With PBEsol, we obtain for Pd4W in I4/m, No. 87 a unit cell volume (Z = 2) of 145.3 Å³.
With PBEsol, we obtain for SnSiGe2 in Imm2, No. 44 a volume of the conventional unit cell of 395.3 Å³ and a number of formula units Z of 4.
Calculations on AuSr2As in R3m, No. 160 with MACE-MPA-0 (machine-learned potential) yield a unit cell volume (hexagonal axes, Z = 3) of 397.2 Å³.
With PBE, we obtain for dimanganese antimonide in P-62m, No. 189 a cell volume of 146.6 Å³ and a number of formula units Z of 3.
Calculations on BiZn2BaP in Pnma, No. 62 with r2SCAN yield a volume of the conventional unit cell (20 atoms) of 507.0 Å³.
Calculations on Ag2Mn3(P2O7)2 in P-1 with r²SCAN+U yield a cell volume (46 atoms) of 547.4 Å³ and a volume per atom of 11.90 Å³.
Calculations on InHf in Pnma, No. 62 with PET-MAD-S 1.6 (machine-learned potential) yield a unit cell volume (8 atoms) of 175.5 Å³.
With SevenNet-0+D3(BJ) (machine-learned potential), we obtain for SnP2O6F2 in P-3 a unit cell volume (Z = 1) of 153.8 Å³.
Calculations on AuMgAs in P63mc, No. 186 with r2SCAN yield a volume of the conventional unit cell of 117.7 Å³ and a number of formula units Z of 2.
Calculations on Pt9Zr2Hf in P4/mmm, No. 123 with r2SCAN yield a cell volume (12 atoms) of 194.5 Å³.
With r2SCAN, we obtain for ErAl2 in P6/mmm a unit cell volume of 60.66 Å³ and a number of atoms in the cell of 3.
With PBEsol, we obtain for Zn6SiGe2O12 in P1 a unit cell volume of 546.0 Å³ and a number of formula units Z of 2.
With modified Tersoff (force field), we obtain for hexagonal diamond elemental silicon in P63/mmc, No. 194 a unit cell volume of 80.01 Å³, a number of atoms in the cell of 4 and a volume per atom of 20.00 Å³.
With SevenNet-l3i5 (machine-learned potential), we obtain for Co2SiGe2 in P-3m1, No. 164 a volume of the conventional unit cell of 66.36 Å³ and a number of atoms in the cell of 5.
Calculations on MnCaSSe in Cm, No. 8 with PET-OMat-S (machine-learned potential) yield a cell volume (Z = 2) of 173.5 Å³ and a volume per atom of 21.69 Å³.
With MACE-MPA-0 (machine-learned potential), we obtain for Cu3S2Cl2 in I213 a conventional cell volume (28 atoms) of 591.9 Å³.